DFT results

When SrCrO4 (monoclinic, P21/c) is measured, the density is 3.895 g/cm³ (288 K). With GGA-PBE, we obtain for scheelite-type strontium chromate(VI) a theoretical density of 3.93 g/cm3, a formation energy ΔE<sub>cp</sub> relative to the most competing phases of 25 meV atom⁻¹ and a cohesive energy of 5.44 eV per atom. Calculations on double perovskite Ca<sub>2</sub>NiOsO<sub>6</sub> with r²SCAN yield a theoretical density of 6.27 g/cm3, a formation energy ΔE<sub>cp</sub> relative to the most competing phases of -32 meV atom⁻¹, a cohesive energy of 5.49 eV per atom and an electronic density of states at the Fermi level N(E<sub>F</sub>) of 0.20 per eV per atom. With GGA-PBEsol, we obtain for BAl2P2As (I-4m2) a theoretical density of 3.104 g/cm3, a mean nearest-neighbour (NN) spacing of 2.230 Å, a lattice parameter a of 3.642 Å, a lattice parameter c of 16.26 Å and a ⟨d⟩ from the B site to its 4 NNs of 2.106 Å. Calculations on IrSeI (Pnma, No. 62) with rev-vdW-DF2 yield a theoretical density of 9.29 g/cm3 and a formation energy ΔE<sub>cp</sub> relative to the most competing phases of 170 meV atom⁻¹. With GGA-PBE, we obtain for SrZrN<sub>2</sub> (P4/nmm, No. 129) a theoretical density of 4.99 g/cm3, a formation energy ΔE<sub>cp</sub> relative to the most competing phases of -134 meV atom⁻¹ and a cohesive energy of 5.92 eV per atom. Calculations on Na2BeCl4 (Pmn21) with r²SCAN yield a theoretical density of 1.73 g/cm3 and a formation energy ΔE<sub>cp</sub> relative to the most competing phases of 52 meV atom⁻¹. Calculations on CrO(AsO<sub>4</sub>) (Cc, No. 9) with r2SCAN+U yield a theoretical density of 3.46 g/cm3. With r²SCAN, we obtain for BaSr2O2(O2) (Immm) a theoretical density of 5.08 g/cm3 and a cohesive energy of 4.94 eV per atom. Calculations on TaCoSi (Pnma, No. 62) (no spin) with r²SCAN yield a theoretical density of 11.38 g/cm3, a cohesive energy of 6.46 eV per atom and an electronic density of states at the Fermi level N(E<sub>F</sub>) of 0.216 per eV per atom. Calculations on fluorite-type PtGa<sub>2</sub> (Fm-3m, No. 225) with r²SCAN yield a theoretical density of 10.61 g/cm3 and an electronic density of states at the Fermi level N(E<sub>F</sub>) of 0.36 per eV per atom. Calculations on Lu<sub>3</sub>Pd (Pnma, No. 62) with r²SCAN yield a theoretical density of 10.33 g/cm3, a formation energy ΔE<sub>cp</sub> relative to the most competing phases of 10 meV atom⁻¹, a cohesive energy of 4.76 eV per atom and an electronic density of states at the Fermi level N(E<sub>F</sub>) of 0.96 per eV per atom. With r²SCAN, we obtain for NdNiGa2 (Cmmm) a theoretical density of 7.54 g/cm3, a formation energy ΔE<sub>cp</sub> relative to the most competing phases of -21 meV atom⁻¹ and an electronic density of states at the Fermi level N(E<sub>F</sub>) of 0.55 per eV per atom. With r²SCAN, we obtain for Ta<sub>3</sub>Co<sub>5</sub>B<sub>2</sub> (P4/mbm, No. 127) a theoretical density of 12.40 g/cm3, a cohesive energy of 6.36 eV per atom and an electronic density of states at the Fermi level N(E<sub>F</sub>) of 0.46 per eV per atom. Calculations on Ce2Ir6Ge (R-3m) with GGA-PBE yield a theoretical density of 15.43 g/cm3, a formation energy ΔE<sub>cp</sub> relative to the most competing phases of 56 meV atom⁻¹, a cohesive energy of 6.84 eV per atom and an electronic density of states at the Fermi level N(E<sub>F</sub>) of 1.43 per eV per atom. Calculations on NaAlTe<sub>2</sub> (I-42d, No. 122) with r²SCAN yield a theoretical density of 3.74 g/cm3, a formation energy ΔE<sub>cp</sub> relative to the most competing phases of -6 meV atom⁻¹ and a cohesive energy of 3.14 eV per atom. Calculations on LaSeBr (P2<sub>1</sub>/c, No. 14) with r2SCAN+rVV10 yield a theoretical density of 5.15 g/cm3, a formation energy ΔE<sub>cp</sub> relative to the most competing phases of 17 meV atom⁻¹ and a cohesive energy of 5.12 eV per atom. With r2SCAN+rVV10, we obtain for SnBrF (P4/nmm, No. 129) a theoretical density of 5.66 g/cm3, a formation energy ΔE<sub>cp</sub> relative to the most competing phases of 37 meV atom⁻¹ and a cohesive energy of 3.56 eV per atom. Calculations on Li<sub>2</sub>AlCrO<sub>4</sub> (R-3m, No. 166) with r2SCAN+U yield a theoretical density of 3.87 g/cm3 and a formation energy ΔE<sub>cp</sub> relative to the most competing phases of 40 meV atom⁻¹. Calculations on Gd<sub>2</sub>HfO<sub>5</sub> (Cmcm, No. 63) with r²SCAN yield a theoretical density of 7.42 g/cm3, a formation energy ΔE<sub>cp</sub> relative to the most competing phases of 48 meV atom⁻¹ and a cohesive energy of 7.30 eV per atom. Calculations on Cs<sub>2</sub>(HF<sub>2</sub>)Br (P4/mmm, No. 123) with r2SCAN+rVV10 yield a theoretical density of 4.21 g/cm3 and a cohesive energy of 3.49 eV per atom. With r²SCAN, we obtain for NaTlO<sub>2</sub> (R-3m, No. 166) a theoretical density of 8.02 g/cm3, a formation energy ΔE<sub>cp</sub> relative to the most competing phases of -151 meV atom⁻¹ and a cohesive energy of 3.42 eV per atom. With r2SCAN+rVV10, we obtain for LaCBr (C2/m) a theoretical density of 5.07 g/cm3, a formation energy ΔE<sub>cp</sub> relative to the most competing phases of 24 meV atom⁻¹, a cohesive energy of 5.79 eV per atom and an electronic density of states at the Fermi level N(E<sub>F</sub>) of 0.37 per eV per atom. With GGA-PBEsol, we obtain for RbCu<sub>2</sub>Si (R-3m, No. 166) a theoretical density of 4.46 g/cm3 and an electronic density of states at the Fermi level N(E<sub>F</sub>) of 0.42 per eV per atom. With r²SCAN, we obtain for Au2In2Sn (P63/mmc) a theoretical density of 10.54 g/cm3, a formation energy ΔE<sub>cp</sub> relative to the most competing phases of 9 meV atom⁻¹, a cohesive energy of 3.21 eV per atom and an electronic density of states at the Fermi level N(E<sub>F</sub>) of 0.35 per eV per atom.